Calculated properties

RbKNbCl6 (P-31c)
functional: r2SCAN+rVV10 shifted to the HSE06 gap
long-wavelength refractive index: 1.72
high-frequency dielectric constant: 2.97
refractive index at 589 nm: 1.69
optical birefringence (λ → ∞): 0.020
double refraction for 589 nm light: 0.078
optical absorption edge at 1 μm⁻¹ (direct transitions only): 1.74 eV

B8S16 (P2_1/c, #14)
functional: r2SCAN+rVV10
average Bader charge of B: 1.76 e
average Bader charge of S: -0.88 e